DFT results

crystal, space group, theory, mean velocity of electrons over their first 50 nm at 100 kV/cm [10⁷ cm/s], drift velocity of electrons at 100 kV/cm [10⁷ cm/s]
Mg2In2S5, P-3m1, ensemble Monte Carlo (on r2SCAN's valleys corrected by HSE06), 1.41, 1.52